DFT results

formula	space group	theory	hyperbolic bandwidth [eV]	mean imaginary part of the interband dielectric function from 800 to 2500 nm
monoclinic InSn2GeTe4	No. 10	r2SCAN+rVV10	0.00	42
PdAuZn6	P4/mmm	r2SCAN	0.00	26